| Compound | Space group | Functional | Relative energy of the ZrBeSi-type form [meV per atom] |
|---|---|---|---|
| CaNaSb | #62 | r2SCAN | -18 |